CuAlHfS4 (Imma, No. 74)
functional: r2SCAN with spin–orbit coupling
remark: The undoped crystal's own electrons and holes change the coefficient by 10 μV/K or more up to 10¹⁹ per cm³ at 600 K and up to 10²⁰ at 900 K, and the second set's often at heavier doping and lower temperature too. Those values, of which some even have their sign reversed, hang on the gap, and on giving electrons and holes the same relaxation time. r2SCAN usually makes a gap too narrow. HSE06 gives these bands a gap of 1.08 eV
undoped Seebeck coefficient (300 K): -288 μV/K
undoped Seebeck coefficient (600 K): -117 μV/K
undoped Seebeck coefficient (900 K): -78 μV/K

CuGa3As2Te2 (P-4m2, No. 115)
functional: r2SCAN with spin–orbit coupling
remark: The undoped crystal's own electrons and holes change the coefficient by 10 μV/K or more up to 10¹⁹ per cm³ at 600 K and up to 10¹⁹ at 900 K, and the second set's often at heavier doping and lower temperature too. Those values, of which some even have their sign reversed, hang on the gap, and on giving electrons and holes the same relaxation time. r2SCAN usually makes a gap too narrow. HSE06 gives these bands a gap of 0.80 eV
undoped Seebeck coefficient (300 K): -346 μV/K
undoped Seebeck coefficient (600 K): -216 μV/K
undoped Seebeck coefficient (900 K): -172 μV/K

Y3ScS6 (P2_1/m, No. 11)
functional: HSE06 with spin–orbit coupling
undoped Seebeck coefficient (900 K): -89 μV/K

La2PtO4 (Cmce, No. 64)
functional: HSE06 with spin–orbit coupling
undoped Seebeck coefficient (900 K): -509 μV/K